* Ti2CN [P4/mmm, No. 123], dilute Zr impurity: r²SCAN Zr solution enthalpy -1.65 eV, enthalpy of dissolution per Zr atom at saturation 0.47 eV, Zr solute misfit volume ΔV 6.0 Å³